crystal	symmetry	case	method	remark	result
Sc2MgO4	#160	in the MgGa2O4 lattice	PBEsol	-	calculated electronic band gap 4.11 eV
TaPt6Ag	P4/mmm	-	r2SCAN	-	cell volume per atom 15.6 A^3/atom
Sc2Zn3	Cmcm	-	r2SCAN	-	formation energy -0.37 eV/atom
CsCl-type CaPd	Pm-3m	(110) surface, ending in CaPd over CaPd	r2SCAN	-	mean in-plane tensile surface stress 1.3 N/m
CoFe3As4	#6	-	r2SCAN	-	density of states at the Fermi level 0.34 per eV per atom
MnNi2Ir	I-4m2	-	r2SCAN	-	ε″ (interband, 0.5 eV) 153; ε″ (interband, 0.75 eV) 94; ε″ (interband, 1 eV) 59; ε″ (interband, 1.25 eV) 44; ε″ (interband, 1.5 eV) 34; ε″ (interband, 2 eV) 37
AlCuV	#107	in the TaCuAl lattice	r2SCAN	doubtful	c-axis Drude plasma frequency 1.755 eV
HfMnAl	Imma	-	r2SCAN	-	magnetic moment per atom 0.00 μB per atom
TiAgTeO6	#15	-	r2SCAN	-	electron effective mass m* 2.10 m0
CoNbP2	#62	-	r2SCAN	-	C_abs/V of a small sphere in water (400–700 nm) 11 μm²/μm³; C_abs/V of a small sphere in water (700–1350 nm) 5.8 μm²/μm³
Sr3Ga3NbSi2O14	P321	-	r2SCAN	signs depend on the cell's orientation	electronic EO coefficient r11^el 0.35 pm/V; electronic EO coefficient r41^el 0.00 pm/V
Be2CaAs2	#164	electrons in the conduction band	r2SCAN+SOC	The undoped crystal's own electrons and holes change the coefficient by 10 μV/K or more up to 10¹⁸ per cm³ at 900 K, and the second set's often at heavier doping and lower temperature too. Those values hang on the gap, and on giving electrons and holes the same relaxation time. r2SCAN usually makes a gap too narrow. HSE06 gives these bands a gap of 1.14 eV	thermoelectric power (TEP) at 600 K with doping of 1e+18 per cubic centimetre -677 μV/K; thermoelectric power (TEP) at 600 K with doping of 1e+19 per cubic centimetre -480 μV/K; thermoelectric power (TEP) at 600 K with doping of 1e+20 per cubic centimetre -283 μV/K; thermoelectric power (TEP) at 600 K with doping of 1e+21 per cubic centimetre -99 μV/K